formula; space group; method; result
KYNb6Br18; R3, no. 146; r2SCAN+rVV10; "electric field gradient V_zz at K 0.184 ×10²¹ V/m²; K quadrupolar asymmetry parameter η_Q 0.00; magnitude of e²qQ/h at the K site 0.269 MHz; highest nuclear quadrupole resonance frequency of potassium 0.134 MHz; electric field gradient V_zz at Y -0.21 ×10²¹ V/m²; Y quadrupolar asymmetry parameter η_Q 0.00"
GdScSi; I4/mmm, no. 139; r2SCAN; magnetization M 2.7 Bohr magnetons per atom